- ZnSc₅Se₄ (space group #87): r2SCAN E_hull 23 meV per atom, atomisation energy per atom 4.70 eV atom⁻¹, electronic density of states at the Fermi level N(EF) 0.33 per eV per atom, band value of the electronic specific heat coefficient 7.8 mJ/(mol K²), theoretical density 4.93 g/cm3